Simulation summary

We ran self-consistent phonons (a learned potential corrected by r2SCAN, on DFT's structure as the potential relaxed it when warm) on chalcopyrite AgGaS2 (I-42d) and found that its temperature from which it is stable by SCPH in a potential corrected to r2SCAN is 0.0 K, its anharmonicity σ, without zero-point motion, at 300 K by SCPH in a potential corrected to r2SCAN is 0.26, its static frequency of the softest mode that doubles the cell at 300 K by SCPH in a potential corrected to r2SCAN is 34 cm⁻¹, its static frequency of the lowest optical mode at Γ at 300 K by SCPH in a potential corrected to r2SCAN is 33 cm⁻¹, its static frequency of the lowest optical mode at Γ, if it's polar, at 300 K by SCPH in a potential corrected to r2SCAN is 33 cm⁻¹ and its lowest static frequency in the superlattice at 300 K by SCPH in a potential corrected to r2SCAN is 27 cm⁻¹.